Simulation summary

- ordered Cd0.6Hg0.4Se (Imm2, no. 44): PBEsol volume of the unit cell (20 atoms) 571.0 Å³, volume per atom 28.55 Å³
- KS (P-62m): PET-OMAD-S (machine-learned potential) volume of the unit cell (12 atoms) 355.4 Å³
- Cu3YBa2O8 (P4/mmm, no. 123): PBEsol volume of the unit cell (Z = 1) 169.5 Å³
- NpPbBa2O6 (C2/m, no. 12): r²SCAN+U volume of the unit cell (20 atoms) 348.4 Å³
- CsHI2 (I4/mcm, no. 140): rSCAN volume of the unit cell 690.0 Å³, number of atoms in the cell 16, volume per atom 43.13 Å³
- MgCd5S3Te3 (P3m1): r2SCAN volume of the unit cell 358.2 Å³, number of formula units Z 1
- CoRu2W (Pmm2, no. 25): PBEsol volume of the unit cell (Z = 2) 104.4 Å³
- La2P3N7 (C2/c, no. 15): r2SCAN volume of the unit cell 595.2 Å³, number of atoms in the cell 48
- Al2Ga3SbN3As3 (P31m, no. 157): MACE-MPA-0 (machine-learned potential) volume of the unit cell 214.9 Å³, number of atoms in the cell 12
- Ga3AgAs2Se2 (P-4m2, no. 115): r2SCAN volume of the unit cell 190.9 Å³, number of formula units Z 1
- K2Mo3O10 (C2/c): revPBE (remark: it relaxed far from the starting structure) volume of the unit cell 1171 Å³, number of formula units Z 4
- InMgAgTe3 (Cm, no. 8): PBEsol volume of the unit cell (12 atoms) 398.2 Å³